Computed values

1. hexagonal Pb6PdRb2 [P-62m, no. 189]: r2SCAN+rVV10 total spin moment 0.00 μB/formula unit
2. hexagonal SiTi2 [P-62m, no. 189]: DFT (r2SCAN) total spin moment 0.00 μB/formula unit
3. tetragonal As2Ir2K [I4/mmm, no. 139]: r2SCAN+rVV10 total spin moment 0.00 μB/formula unit
4. orthorhombic Li2O3Si [Cmc2_1, no. 36]: DFT (r2SCAN) total spin moment 0.00 μB/formula unit
5. TiRh4Al [P4/mmm]: DFT (r2SCAN) total spin moment 0.00 μB/formula unit
6. tetragonal GeMn4Si [P4mm, no. 99]: DFT (r2SCAN) total spin moment 0.00 μB/formula unit
7. orthorhombic AlNaS2 [Pbca, no. 61]: r2SCAN+rVV10 total spin moment 0.00 μB/formula unit
8. orthorhombic NbO3Ra [Amm2, no. 38]: r2SCAN+rVV10 total spin moment 0.00 μB/formula unit
9. orthorhombic Ac3AlS6 [Cmc2_1, no. 36]: DFT (r2SCAN) total spin moment 0.00 μB/formula unit
10. Np2Ru3Ge [R-3m]: DFT (r2SCAN) total spin moment 6.21 μB/formula unit
11. tetragonal Cr3Ir4Ni [I4/mmm, no. 139]: DFT (r2SCAN) total spin moment 0.00 μB/formula unit
12. double perovskite Ca2CrO6Sb: r2SCAN+U total spin moment 3.0 μB/formula unit